Simulation summary

TiHf2SiO8 (space group Pm, no. 6) was studied in MACE-MPA-0 (machine-learned potential), where its volume of the unit cell equals 137.6 Å³, its number of atoms in the cell equals 12 and its volume per atom equals 11.46 Å³. Within vdW-DF2, NbSb6O12 (space group R-3, no. 148) is found to have a volume of the unit cell (hexagonal axes) of 962.1 Å³, a number of atoms in the cell of 57 and a volume per atom of 16.88 Å³. Within r²SCAN, ScCoO3 perovskite is found to have a volume of the unit cell (Z = 4) of 184.4 Å³. Within r²SCAN+rVV10, TiHg2Ag2F18 (space group P-3, no. 147) is found to have a volume of the unit cell of 315.6 Å³ and a number of atoms in the cell of 23. Within r²SCAN, Ta3C2 (space group P-3m1) is found to have a volume of the unit cell of 255.2 Å³ and a number of atoms in the cell of 20. CsTlBa2V2O8 (space group P21) was studied in r²SCAN, where its volume of the unit cell equals 502.6 Å³, its number of formula units Z equals 2 and its volume per atom equals 17.95 Å³. α-silicon nitride was studied in PET-OMat-S (machine-learned potential), where its volume of the unit cell (Z = 4) equals 298.6 Å³ and its volume per atom equals 10.67 Å³. Within HSE, double perovskite NbScSr2O6 (space group P2_1/c, no. 14) is found to have a volume of the unit cell (Z = 2) of 260.2 Å³ and a volume per atom of 13.01 Å³. inverse spinel FeMn2O4 (space group Imma, no. 74) was studied in PBE+U, where its volume of the unit cell (Z = 4) equals 325.9 Å³. Within rVV10, VSeTe (space group P3m1, no. 156) is found to have a volume of the unit cell of 71.52 Å³, a number of formula units Z of 1 and a volume per atom of 23.84 Å³. Within HSE06+D3, SnGa4Sb2Te (space group I-42m, no. 121) is found to have a volume of the unit cell (Z = 2) of 450.2 Å³. LaHCl2 (space group P6_3/mmc, no. 194) was studied in r²SCAN+rVV10, where its volume of the unit cell (8 atoms) equals 180.9 Å³.